First-principles data

* AuPS4 [P-1]: r²SCAN+rVV10 mean on site force constant (Au) 266 N/m, mean on site force constant (P) 381 N/m, mean on site force constant (S) 169 N/m
* RbFeCl3 [C2/c]: r²SCAN+U mean on site force constant (Rb) 15 N/m, mean on site force constant (Fe) 100 N/m, mean on site force constant (Cl) 58 N/m
* Rb4K3Au3O2 [Immm]: r²SCAN mean on site force constant (Rb) 29 N/m, mean on site force constant (K) 30 N/m, mean on site force constant (Au) 15 N/m, mean on site force constant (O) 60 N/m
* RhAsS [Pca21]: r²SCAN mean on site force constant (Rh) 278 N/m, mean on site force constant (As) 239 N/m, mean on site force constant (S) 205 N/m
* Cu2HgSnSeS3 [Cm]: r²SCAN mean on site force constant (Cu) 56 N/m, mean on site force constant (Hg) 65 N/m, mean on site force constant (Sn) 189 N/m, mean on site force constant (Se) 124 N/m, mean on site force constant (S) 129 N/m
* CsRbAuSb [P21/m]: r²SCAN+rVV10 mean on site force constant (Cs) 22 N/m, mean on site force constant (Rb) 26 N/m, mean on site force constant (Au) 77 N/m, mean on site force constant (Sb) 95 N/m
* In2Se3 [R-3c]: r²SCAN+rVV10 mean on site force constant (In) 96 N/m, mean on site force constant (Se) 104 N/m
* MgGeF4 [C2]: r²SCAN+rVV10 mean on site force constant (Mg) 201 N/m, mean on site force constant (Ge) 221 N/m, mean on site force constant (F) 121 N/m
* beta-TeO2 [Pbca]: r²SCAN+rVV10 mean on site force constant (Te) 392 N/m, mean on site force constant (O) 190 N/m
* La2CoGaO6 [R-3]: r²SCAN+U mean on site force constant (La) 185 N/m, mean on site force constant (Co) 446 N/m, mean on site force constant (Ga) 279 N/m, mean on site force constant (O) 184 N/m
* SiSeS [P21/c]: r²SCAN+rVV10 mean on site force constant (Si) 285 N/m, mean on site force constant (Se) 151 N/m, mean on site force constant (S) 179 N/m